First-principles data

| Crystal | Symmetry | Functional | Result |
|---|---|---|---|
| Ta4Hf2C3P3 | C2/c, #15 | r²SCAN | bare plasma frequency ωpl 3.73 eV; √⟨v_F²⟩ 5.68 ×10⁵ m/s; ρλ 20.9 ×10⁻¹⁶ Ω m²; ħω_p,min 3.32 eV; largest intraband plasma frequency 3.91 eV; electrical resistivity times electron mean free path (ρ·λ) for transport along the best axis 18.8 ×10⁻¹⁶ Ω m² |
| Ag4Sr3Ba | Im-3m, #229 | r²SCAN | bare plasma frequency ωpl 4.70 eV; √⟨v_F²⟩ 5.77 ×10⁵ m/s; ρλ 13.4 ×10⁻¹⁶ Ω m² |
| Ga4PtPdSr2 | Amm2, #38 | r²SCAN | bare plasma frequency ωpl 4.25 eV; √⟨v_F²⟩ 5.85 ×10⁵ m/s; ρλ 17.1 ×10⁻¹⁶ Ω m²; ħω_p,min 3.77 eV; largest intraband plasma frequency 4.69 eV; electrical resistivity times electron mean free path (ρ·λ) for transport along the best axis 13.9 ×10⁻¹⁶ Ω m² |
| InPdZr2 | P4/mmm, #123 | r²SCAN | bare plasma frequency ωpl 4.47 eV; √⟨v_F²⟩ 4.73 ×10⁵ m/s; ρλ 12.5 ×10⁻¹⁶ Ω m²; ħω_p,min 4.40 eV; largest intraband plasma frequency 4.61 eV; electrical resistivity times electron mean free path (ρ·λ) for transport along the best axis 11.9 ×10⁻¹⁶ Ω m² |
| Y5Ge2Bi2 | Cmce, #64 | r2SCAN+rVV10 | bare plasma frequency ωpl 1.76 eV; √⟨v_F²⟩ 2.22 ×10⁵ m/s; ρλ 37.7 ×10⁻¹⁶ Ω m²; ħω_p,min 1.27 eV; largest intraband plasma frequency 1.98 eV; electrical resistivity times electron mean free path (ρ·λ) for transport along the best axis 30.6 ×10⁻¹⁶ Ω m² |
| PtLaSi2 | Cmcm, #63 | r²SCAN | bare plasma frequency ωpl 4.49 eV; √⟨v_F²⟩ 6.89 ×10⁵ m/s; ρλ 17.6 ×10⁻¹⁶ Ω m²; ħω_p,min 3.34 eV; largest intraband plasma frequency 5.04 eV; electrical resistivity times electron mean free path (ρ·λ) for transport along the best axis 14.6 ×10⁻¹⁶ Ω m² |
| Pd4CaSi4 | P4_2/nmc, #137 | r²SCAN | bare plasma frequency ωpl 3.86 eV; √⟨v_F²⟩ 5.54 ×10⁵ m/s; ρλ 19.8 ×10⁻¹⁶ Ω m²; ħω_p,min 3.70 eV; largest intraband plasma frequency 4.18 eV; electrical resistivity times electron mean free path (ρ·λ) for transport along the best axis 17.5 ×10⁻¹⁶ Ω m² |
| InAg2S3 | Fdd2, #43 | r²SCAN | bare plasma frequency ωpl 1.95 eV; √⟨v_F²⟩ 2.69 ×10⁵ m/s; ρλ 37.0 ×10⁻¹⁶ Ω m²; ħω_p,min 1.68 eV; largest intraband plasma frequency 2.09 eV; electrical resistivity times electron mean free path (ρ·λ) for transport along the best axis 31.3 ×10⁻¹⁶ Ω m² |
| Y4Mg3Ni2 | P2/m | r²SCAN | bare plasma frequency ωpl 2.83 eV; √⟨v_F²⟩ 3.22 ×10⁵ m/s; ρλ 21.6 ×10⁻¹⁶ Ω m²; ħω_p,min 1.85 eV; largest intraband plasma frequency 3.27 eV; electrical resistivity times electron mean free path (ρ·λ) for transport along the best axis 16.8 ×10⁻¹⁶ Ω m² |
| Y6AsO12 | R-3 | r²SCAN | bare plasma frequency ωpl 0.67 eV; √⟨v_F²⟩ 0.66 ×10⁵ m/s; ρλ 78.8 ×10⁻¹⁶ Ω m²; ħω_p,min 0.53 eV; largest intraband plasma frequency 0.73 eV; electrical resistivity times electron mean free path (ρ·λ) for transport along the best axis 66.8 ×10⁻¹⁶ Ω m² |
| AgGa2S4 | P-42m | r²SCAN | bare plasma frequency ωpl 2.47 eV; √⟨v_F²⟩ 2.99 ×10⁵ m/s; ρλ 25.5 ×10⁻¹⁶ Ω m²; ħω_p,min 1.09 eV; largest intraband plasma frequency 2.92 eV; electrical resistivity times electron mean free path (ρ·λ) for transport along the best axis 18.9 ×10⁻¹⁶ Ω m² |
| AlNi2Hf2 | Cmmm, #65 | r²SCAN | bare plasma frequency ωpl 4.63 eV; √⟨v_F²⟩ 4.56 ×10⁵ m/s; ρλ 11.1 ×10⁻¹⁶ Ω m²; ħω_p,min 3.28 eV; largest intraband plasma frequency 5.72 eV; electrical resistivity times electron mean free path (ρ·λ) for transport along the best axis 7.65 ×10⁻¹⁶ Ω m² |
| PdCu4Zn15 | P4/mmm | r²SCAN | bare plasma frequency ωpl 8.11 eV; √⟨v_F²⟩ 12.6 ×10⁵ m/s; ρλ 9.73 ×10⁻¹⁶ Ω m²; ħω_p,min 7.72 eV; largest intraband plasma frequency 8.30 eV; electrical resistivity times electron mean free path (ρ·λ) for transport along the best axis 9.23 ×10⁻¹⁶ Ω m² |
| Ta4CrMn | P4/mmm | r²SCAN | bare plasma frequency ωpl 5.53 eV; √⟨v_F²⟩ 5.40 ×10⁵ m/s; ρλ 9.21 ×10⁻¹⁶ Ω m²; ħω_p,min 4.13 eV; largest intraband plasma frequency 6.11 eV; electrical resistivity times electron mean free path (ρ·λ) for transport along the best axis 7.46 ×10⁻¹⁶ Ω m² |
| Mg2AgAuAs2 | Pm | r²SCAN | bare plasma frequency ωpl 0.98 eV; √⟨v_F²⟩ 3.67 ×10⁵ m/s; ρλ 203 ×10⁻¹⁶ Ω m²; ħω_p,min 0.91 eV; largest intraband plasma frequency 1.03 eV; electrical resistivity times electron mean free path (ρ·λ) for transport along the best axis 182 ×10⁻¹⁶ Ω m² |
| OsFeTlO6 | P312, #149 | r2SCAN+U | bare plasma frequency ωpl 1.65 eV; √⟨v_F²⟩ 2.00 ×10⁵ m/s; ρλ 42.5 ×10⁻¹⁶ Ω m²; ħω_p,min 1.52 eV; largest intraband plasma frequency 1.87 eV; electrical resistivity times electron mean free path (ρ·λ) for transport along the best axis 34.9 ×10⁻¹⁶ Ω m² |
| Au6HfSc | C2/m, #12 | r²SCAN | bare plasma frequency ωpl 4.87 eV; √⟨v_F²⟩ 6.45 ×10⁵ m/s; ρλ 14.2 ×10⁻¹⁶ Ω m²; ħω_p,min 4.06 eV; largest intraband plasma frequency 5.54 eV; electrical resistivity times electron mean free path (ρ·λ) for transport along the best axis 11.4 ×10⁻¹⁶ Ω m² |
| In2Sr4N | I4_1/amd, #141 | r²SCAN | bare plasma frequency ωpl 2.05 eV; √⟨v_F²⟩ 3.22 ×10⁵ m/s; ρλ 41.3 ×10⁻¹⁶ Ω m²; ħω_p,min 1.07 eV; largest intraband plasma frequency 2.39 eV; electrical resistivity times electron mean free path (ρ·λ) for transport along the best axis 29.9 ×10⁻¹⁶ Ω m² |
| Rh3CeB | Pm-3m, #221 | r²SCAN | bare plasma frequency ωpl 1.99 eV; √⟨v_F²⟩ 1.60 ×10⁵ m/s; ρλ 36.9 ×10⁻¹⁶ Ω m²; charge-current spin polarization Pj -29 % |
| InAg2Sc8 | C2/m, #12 | r²SCAN | bare plasma frequency ωpl 1.37 eV; √⟨v_F²⟩ 1.51 ×10⁵ m/s; ρλ 43.0 ×10⁻¹⁶ Ω m²; ħω_p,min 1.13 eV; largest intraband plasma frequency 1.67 eV; electrical resistivity times electron mean free path (ρ·λ) for transport along the best axis 32.5 ×10⁻¹⁶ Ω m² |
| Zn3Zr | P6_3/mmc, #194 | r²SCAN | bare plasma frequency ωpl 4.16 eV; √⟨v_F²⟩ 4.96 ×10⁵ m/s; ρλ 15.8 ×10⁻¹⁶ Ω m²; ħω_p,min 4.02 eV; largest intraband plasma frequency 4.23 eV; electrical resistivity times electron mean free path (ρ·λ) for transport along the best axis 15.5 ×10⁻¹⁶ Ω m² |
| Y8P3Te3S | R-3m, #166 | r2SCAN+rVV10 | bare plasma frequency ωpl 2.35 eV; √⟨v_F²⟩ 3.72 ×10⁵ m/s; ρλ 36.9 ×10⁻¹⁶ Ω m²; ħω_p,min 1.54 eV; largest intraband plasma frequency 2.67 eV; electrical resistivity times electron mean free path (ρ·λ) for transport along the best axis 29.3 ×10⁻¹⁶ Ω m² |
| Pu5YP6 | C2/m, #12 | r²SCAN | bare plasma frequency ωpl 1.29 eV; √⟨v_F²⟩ 1.40 ×10⁵ m/s; ρλ 69.4 ×10⁻¹⁶ Ω m²; ħω_p,min 1.22 eV; largest intraband plasma frequency 1.39 eV; electrical resistivity times electron mean free path (ρ·λ) for transport along the best axis 50.9 ×10⁻¹⁶ Ω m² |
| Cu3Ni2Sr | Cmcm, #63 | r²SCAN | bare plasma frequency ωpl 3.05 eV; √⟨v_F²⟩ 2.81 ×10⁵ m/s; ρλ 16.2 ×10⁻¹⁶ Ω m²; ħω_p,min 2.32 eV; largest intraband plasma frequency 3.74 eV; electrical resistivity times electron mean free path (ρ·λ) for transport along the best axis 11.6 ×10⁻¹⁶ Ω m² |